- YSc2F9 (Cmmm): PW91 cell volume 431.6 Å³, number of atoms in the cell 24, volume per atom 17.99 Å³
- LiNbFeSn (F4̄3m, no. 216): DFT-HSE06 unit cell volume 224.4 Å³, number of formula units Z 4
- RbICl2 (P63/mmc): SOGGA11 conventional cell volume 457.9 Å³, number of formula units Z 2
- ordered Si₀.₇₅Ge₀.₂₅ (Fmm2, no. 42): DFT-r2SCAN unit cell volume 350.2 Å³, number of atoms in the cell 16